Compound  Space group  experimental value  Method  Remark  Highest polar longitudinal frequency [cm-1]
Ba3CoO9Ta2  #164  -  r2SCAN+U and HSE06  -  813
As2Ca2Zn  #36  -  DFT-r2SCAN  -  263
Se4SnTe  #12  -  r2SCAN and r2SCAN+rVV10  -  248
CCl2N2Sr2  #12  -  DFT-r2SCAN  -  2115
AlGaSTe  #156  -  r2SCAN and r2SCAN+rVV10  -  413
La4O22Si4Ti5  #12  -  r2SCAN+U and PBEsol+U  -  1181
rock salt BrNa  -  zone-centre LO phonon 209 cm⁻¹ (infrared reflectivity oscillator fit)  r2SCAN and r2SCAN+rVV10  -  214
F6K2Pd  #164  -  DFT-r2SCAN  -  634
Fe2O12Se4Sr  #10  -  r2SCAN+U and HSE06  -  886
perovskite F3KMg  #221  -  DFT-r2SCAN  -  567
Ba2Cu3O5  #65  -  r2SCAN and HSE06  -  667
AlMo2O8Tl  #164  -  DFT-r2SCAN  has imaginary modes  1004
HgMg3S4  #215  -  DFT-r2SCAN  -  406
double perovskite CoLa2O6Ru  -  -  r2SCAN+U and HSE06  -  700
AgCd2GaS4  #121  -  DFT-r2SCAN  -  362
Tl2Ni(H2P2O7)2·2H2O  #2  -  r2SCAN+U+rVV10 and HSE06  -  3433
CrO4Y  #98  -  r2SCAN+U and HSE06  -  946
SnGe3S4  Pm  -  r2SCAN and r2SCAN+rVV10  -  334
FeO6SbY  #149  -  r2SCAN+U and PBEsol+U  -  667
Hg2WO4  C2/c  -  DFT-r2SCAN  -  919
O12Ru2Y5  #12  -  r2SCAN and HSE06  -  750
Ba2MoO5  #107  -  DFT-r2SCAN  -  914
GeO5Sr3  #130  -  DFT-r2SCAN  -  805
CaLa2Se4  #122  -  r2SCAN and r2SCAN+rVV10  -  230
RuIn3  P42/mnm  -  DFT-r2SCAN  -  266
Cu2HgS2Se2Si  #5  -  DFT-r2SCAN  -  501
Ba3Al2F12  Pnnm  -  DFT-r2SCAN  -  701
Cd5OS4  I-4m2  -  DFT-r2SCAN  -  395
P2SbSe6Tl  #4  -  r2SCAN and r2SCAN+rVV10  -  514
Gd3O24Y13  #5  -  r2SCAN and HSE06  -  626
LiYMo3O8  P3m1  -  r2SCAN+U and HSE06  -  821
Bi5La3O12  #217  -  DFT-r2SCAN  -  631